1. tetragonal Cs2PaOI5 [I4mm]: r2SCAN+rVV10 mean Bader atomic volume of cesium 42.1 Å3, mean Bader atomic volume of protactinium 20.2 Å3, mean Bader atomic volume of oxygen 23.3 Å3, mean Bader atomic volume of iodine 51.8 Å3
2. triclinic Li2InVF6 [P1]: r2SCAN+U mean Bader atomic volume of lithium 3.1 Å3, mean Bader atomic volume of indium 27.2 Å3, mean Bader atomic volume of vanadium 7.8 Å3, mean Bader atomic volume of fluorine 15.7 Å3
3. BaYCoMnO5 [P4mm]: r2SCAN+U mean Bader atomic volume of barium 21.8 Å3, mean Bader atomic volume of yttrium 12.0 Å3, mean Bader atomic volume of cobalt 9.4 Å3, mean Bader atomic volume of manganese 9.2 Å3, mean Bader atomic volume of oxygen 12.6 Å3
4. AgCuHgSnSe4 [I-4]: r2SCAN+rVV10 mean Bader atomic volume of silver 23.3 Å3, mean Bader atomic volume of copper 15.5 Å3, mean Bader atomic volume of mercury 26.6 Å3, mean Bader atomic volume of tin 22.2 Å3, mean Bader atomic volume of selenium 29.9 Å3
5. trigonal Cs3KHg2Cl8 [P-3m1]: r2SCAN+rVV10 mean Bader atomic volume of cesium 41.5 Å3, mean Bader atomic volume of potassium 18.8 Å3, mean Bader atomic volume of mercury 25.2 Å3, mean Bader atomic volume of chlorine 36.5 Å3
6. TlMoHCl6 [P1]: r2SCAN+U+rVV10 mean Bader atomic volume of thallium 32.4 Å3, mean Bader atomic volume of molybdenum 12.4 Å3, mean Bader atomic volume of hydrogen 2.5 Å3, mean Bader atomic volume of chlorine 29.0 Å3
7. orthorhombic Y5Ni6In11 [Cmmm]: r2SCAN meta-GGA mean Bader atomic volume of yttrium 16.7 Å3, mean Bader atomic volume of nickel 17.5 Å3, mean Bader atomic volume of indium 23.5 Å3
8. Y7C2NI12 [P-1]: r2SCAN+rVV10 mean Bader atomic volume of yttrium 15.7 Å3, mean Bader atomic volume of carbon 16.2 Å3, mean Bader atomic volume of nitrogen 15.0 Å3, mean Bader atomic volume of iodine 49.0 Å3
9. triclinic sodium tetratungstate [P-1]: r2SCAN meta-GGA mean Bader atomic volume of sodium 9.2 Å3, mean Bader atomic volume of tungsten 9.2 Å3, mean Bader atomic volume of oxygen 15.7 Å3
10. tetragonal TbAgTe2 [P-421m]: r2SCAN+rVV10 mean Bader atomic volume of silver 23.3 Å3, mean Bader atomic volume of terbium 17.9 Å3, mean Bader atomic volume of tellurium 38.0 Å3
11. tetragonal Ti6CN2 [P42/mnm]: r2SCAN meta-GGA mean Bader atomic volume of titanium 12.3 Å3, mean Bader atomic volume of carbon 14.8 Å3, mean Bader atomic volume of nitrogen 12.1 Å3
12. tetragonal YAu2Sb [I4/mmm]: r2SCAN meta-GGA mean Bader atomic volume of yttrium 14.7 Å3, mean Bader atomic volume of gold 23.8 Å3, mean Bader atomic volume of antimony 24.8 Å3
13. monoclinic BaLa2F8 [C2/m]: r2SCAN meta-GGA mean Bader atomic volume of barium 23.8 Å3, mean Bader atomic volume of lanthanum 17.6 Å3, mean Bader atomic volume of fluorine 14.6 Å3
14. IBr3Cl2 [C2/c]: r2SCAN+rVV10 mean Bader atomic volume of iodine 37.0 Å3, mean Bader atomic volume of bromine 32.3 Å3, mean Bader atomic volume of chlorine 29.6 Å3
15. monoclinic Ho2NiB4O10 [P21/c]: r2SCAN+U mean Bader atomic volume of holmium 12.4 Å3, mean Bader atomic volume of nickel 8.7 Å3, mean Bader atomic volume of boron 1.2 Å3, mean Bader atomic volume of oxygen 11.3 Å3
16. trigonal potassium hexafluoroplatinate(IV) [P-3m1]: r2SCAN meta-GGA mean Bader atomic volume of potassium 18.3 Å3, mean Bader atomic volume of platinum 12.2 Å3, mean Bader atomic volume of fluorine 13.9 Å3
17. Na3MnCr2S6 [C2/m]: r2SCAN meta-GGA mean Bader atomic volume of sodium 8.9 Å3, mean Bader atomic volume of manganese 10.2 Å3, mean Bader atomic volume of chromium 9.8 Å3, mean Bader atomic volume of sulfur 26.7 Å3
18. Mn2NbTe3 [P21/m]: r2SCAN+rVV10 mean Bader atomic volume of manganese 14.0 Å3, mean Bader atomic volume of niobium 17.2 Å3, mean Bader atomic volume of tellurium 38.3 Å3
19. tetragonal LaRh2Al2 [I4/mmm]: r2SCAN meta-GGA mean Bader atomic volume of lanthanum 21.2 Å3, mean Bader atomic volume of rhodium 28.7 Å3, mean Bader atomic volume of aluminum 7.7 Å3
20. orthorhombic Tl5PS4Br2 [Amm2]: r2SCAN+rVV10 mean Bader atomic volume of thallium 32.1 Å3, mean Bader atomic volume of phosphorus 10.5 Å3, mean Bader atomic volume of sulfur 29.2 Å3, mean Bader atomic volume of bromine 35.0 Å3
21. cubic YCu4In [F-43m]: r2SCAN meta-GGA mean Bader atomic volume of yttrium 14.4 Å3, mean Bader atomic volume of copper 14.4 Å3, mean Bader atomic volume of indium 20.6 Å3
22. rhombohedral MnAu12Al6 [R-3]: r2SCAN meta-GGA mean Bader atomic volume of manganese 11.8 Å3, mean Bader atomic volume of gold 23.5 Å3, mean Bader atomic volume of aluminum 6.8 Å3
23. CeScSi-type GdTiGe: r2SCAN meta-GGA mean Bader atomic volume of gadolinium 20.3 Å3, mean Bader atomic volume of titanium 14.8 Å3, mean Bader atomic volume of germanium 29.4 Å3
24. orthorhombic Cu7PSe6 [Pna21]: r2SCAN meta-GGA mean Bader atomic volume of copper 14.1 Å3, mean Bader atomic volume of phosphorus 14.3 Å3, mean Bader atomic volume of selenium 24.2 Å3